Computed values

Formula, Symmetry, Theory, Remark, Result
cubic ordered Cs0.75Li0.25Br, Pm-3m, LDA, -, cell volume 320.7 Å³; number of atoms in the cell 8; volume per atom 40.08 Å³
monoclinic ZrTa4C5, C2/m, PET-MAD-S 1.6 (machine-learned potential), -, unit cell volume (20 atoms) 229.3 Å³
orthorhombic PtOF2, Cmc21, r²SCAN, -, unit cell volume (Z = 4) 194.7 Å³
Zr3Ag2AuAl3, P-62m, rMS-RPBEl, -, cell volume V (Z = 1) 168.5 Å³
rock-salt chromium nitride, -, PET-OMat-S (machine-learned potential), not the ground state, volume of the unit cell (8 atoms) 70.34 Å³
cubic IrSn2, Fm-3m, "PET-MAD (a learned potential that was trained on r²SCAN), at its own relaxed structure and not DFT's", -, unit-cell volume 258.8 Å³; number of formula units Z 4
In5GaN6, Cm, LDA, -, unit-cell volume 351.2 Å³; number of formula units Z 2
orthorhombic HfNiSi3, Cmmm, r²SCAN, -, cell volume 293.9 Å³; number of atoms in the cell 20
trigonal Y2ZnGa3, P3m1, GGA-PBEsol, -, cell volume (Z = 1) 116.6 Å³
cubic AgW3, Fm-3m, vdW-DF-cx, -, unit cell volume 258.3 Å³; number of atoms in the cell 16
tetragonal BaAu2S2, I41/amd, r²SCAN, -, unit cell volume 542.2 Å³; number of formula units Z 4
rhombohedral Ta2W3Ru2, R-3m, r²SCAN, -, "cell volume (hexagonal axes, 21 atoms) 332.3 Å³; volume per atom 15.83 Å³"
tetragonal ordered Si0.5Ge0.5, I-4m2, GFN1-xTB (tight binding), -, conventional cell volume 71.50 Å³; number of atoms in the cell 4; volume per atom 17.88 Å³
tetragonal SrYZn, I4/mmm, r²SCAN+SOC, -, cell volume 386.3 Å³; number of formula units Z 4; volume per atom 32.19 Å³
hexagonal ThIrSn, P-62m, r²SCAN, -, unit cell volume 204.3 Å³; number of atoms in the cell 9
CaMgNiGa2, P4/mmm, LDA, -, volume of the unit cell (5 atoms) 94.86 Å³; volume per atom 18.97 Å³
cubic RhIn, P213, PET-OMat-S (machine-learned potential), -, unit cell volume 140.1 Å³; number of atoms in the cell 8
Sr2NH, Fd-3m, GGA-PBEsol, -, conventional cell volume (64 atoms) 1226 Å³
tetragonal pentaniobium trisilicide (Nb5Si3), I4/mcm, HSE, -, cell volume 508.2 Å³; number of formula units Z 4; volume per atom 15.88 Å³
monoclinic LaNb7O12, P21/c, r²SCAN, -, volume of the conventional unit cell 997.6 Å³; number of atoms in the cell 80
orthorhombic La4AsPTe2, Pmm2, PET-MAD-S 1.6 (machine-learned potential), -, unit cell volume (Z = 1) 251.0 Å³; volume per atom 31.38 Å³
orthorhombic WGeSi, Cmcm, GGA-PBE, -, unit-cell volume 174.6 Å³; number of atoms in the cell 12
TlCaF3, Pm-3m, MS1, -, volume of the conventional unit cell 91.12 Å³; number of formula units Z 1
monoclinic lead sesquioxide (Pb2O3), P21/c, r²SCAN+rVV10, -, volume of the unit cell 306.8 Å³; number of atoms in the cell 20